## monoclinic Li2CoMnP2O8 (P21/m)
r2SCAN+U results
electron occupation of the 3d subshell per cobalt atom: 7.2
DOS-weighted average of E − E_VBM over occupied Co 3d states: -2.90 eV
electron occupation of the 3d subshell per manganese atom: 5.2
DOS-weighted average of E − E_VBM over occupied Mn 3d states: -1.99 eV
electron occupation of the 3p subshell per phosphorus atom: 1.1
DOS-weighted average of E − E_VBM over occupied P 3p states: -6.35 eV